{"compound": "Pd₂In₃Sn", "space_group": "Pn-3m, #224", "method": "r2SCAN meta-GGA", "volume of the conventional unit cell [Å³]": 262.8, "number of formula units Z": 2}
{"compound": "In7NP6", "space_group": "I-4m2", "method": "r2SCAN+rVV10", "cell volume [Å³]": 665.8, "number of formula units Z": 2, "volume per atom [Å³]": 23.78}
{"compound": "PdBi₃", "space_group": "Im-3, #204", "method": "r2SCAN meta-GGA", "unit cell volume [Å³]": 965.1, "number of atoms in the cell": 32}
{"compound": "CaCrCoC₂", "space_group": "I-4m2, #119", "method": "r2SCAN meta-GGA", "conventional cell volume [Å³]": 122.7, "number of atoms in the cell": 10}
{"compound": "Rh₅Al", "space_group": "P4/mmm, #123", "method": "r2SCAN meta-GGA", "unit cell volume (6 atoms) [Å³]": 81.67, "volume per atom [Å³]": 13.61}
{"compound": "MnSTe", "space_group": "P-6m2, #187", "method": "rev-vdW-DF2", "remark": "not the ground state; doubtful: it relaxed to a cell whose proportions differ from the given one's by over 8%", "conventional cell volume [Å³]": 116.1, "number of formula units Z": 2}
{"compound": "AgCuHgSiS4", "space_group": "I-4", "method": "r2SCAN meta-GGA", "unit cell volume (Z = 2) [Å³]": 330.7, "volume per atom [Å³]": 20.67}
{"compound": "Ca₂Pd₃AuSn₄", "space_group": "P-4m2, #115", "method": "r2SCAN meta-GGA", "unit-cell volume [Å³]": 227.1, "number of atoms in the cell": 10}
{"compound": "Hf5Ga2N3", "space_group": "R-3m", "method": "r2SCAN meta-GGA", "unit cell volume (hexagonal axes, Z = 3) [Å³]": 435.0}
{"compound": "eta-AuSn₄", "space_group": "Ccce, #68", "method": "r2SCAN meta-GGA", "volume of the conventional unit cell (20 atoms) [Å³]": 508.0}
{"compound": "In2Al2As3Sb", "space_group": "C2", "method": "GGA-PBEsol", "unit-cell volume [Å³]": 429.6, "number of formula units Z": 2}
{"compound": "Pd₇Cd", "space_group": "Fm-3m, #225", "method": "PET-MAD-S 1.6 (machine-learned potential)", "unit-cell volume (Z = 4) [Å³]": 490.7}